DFT results

intermetallic MgPd2Al (P4/mmm, tetragonal) was studied in r²SCAN, where its average Mg Bader charge equals 1.58 e, its average Pd Bader charge equals -1.73 e and its average Al Bader charge equals 1.87 e.